Computed values

1. AsF4KO [P2_1/c]: r2SCAN rms vibrational amplitude of potassium along a single axis at T = 298 K 0.155 Å, rms vibrational amplitude of arsenic along a single axis at T = 298 K 0.125 Å, rms vibrational amplitude of oxygen along a single axis at T = 298 K 0.142 Å, rms vibrational amplitude of fluorine along a single axis at T = 298 K 0.170 Å
2. BiCs5Mo4O16 [C2/c], Bi-site Pb, defect formation energy minimized over growth conditions: r2SCAN with HSE06 band edges (remark: further charges may be stable) defect formation energy E^f for a mid-gap Fermi level 0.05 eV
3. 3C-SiC [F-43m], Ru on C's site: r2SCAN with HSE06 band edges (remark: further charges may be stable) number of unpaired electrons in the +2 charge state 2, number of unpaired electrons in the 0 charge state 0.00
4. EuFMnSb [P4/nmm]: HSE06 electronic dielectric constant 7.56, refraction index 2.75, n_max − n_min 0.554, sub-bandgap reflectance 0.218, αe 14.0 Å³ per formula unit
5. lithium niobate-type MgO3Ti, +1% strain applied along the [11-20] axis: HSE06+BSE lowest direct exciton binding energy 0.905 eV, energy of the first bright exciton 4.481 eV, n_BSE(589 nm) 2.299 [expt.: unstrained MgO3Ti (geikielite (hexagonal), R-3): refractive index 2.19 (mean index)]
6. Ag2GaInO4 [P-3m1], antisite In on the Ag sublattice, Δμ from equilibrium with the host's decomposition products: r2SCAN with HSE06 band edges (remark: further charges may be stable) defect formation energy E^f for a mid-gap Fermi level 2.82 eV
7. Ga4GeSTe6 [P-3m1]: r2SCAN+rVV10 theoretical electronic band gap 0.00 eV
8. In2SbSe2 [P-3m1]: r2SCAN+rVV10 shear modulus of elasticity 15 GPa, Young's modulus E 37 GPa
9. C3Ga3Nb4Ti2 [C2/c]: r2SCAN (remark: metallic, and in good metals electrons carry most of the heat) ratio of bulk to shear moduli (K/G) 1.65, vl 6.77 km/s, shear sound velocity 3.92 km/s, average sound velocity 4.35 km/s, Debye temperature θD 536 K, theoretical minimum κL 1.4 W/m·K
10. C2Cr3Ga2Ta [P3m1]: r2SCAN main component Vzz of the EFG tensor at Ta 9.76 ×10²¹ V/m², EFG asymmetry (Ta) 0.00, Ta quadrupolar coupling magnitude 748 MHz, maximum tantalum nuclear quadrupole resonance (NQR) frequency 160 MHz
11. Mg30NbNiO32 [P4/mmm]: r2SCAN+U energy above the convex hull 74 meV per atom, density ρ 3.84 g/cc
12. B(11-20) grown on In2O3(110): r2SCAN+rVV10 with HSE06 band edges valence band step from In2O3 to B 2.80 eV, conduction band step from In2O3 to B 2.25 eV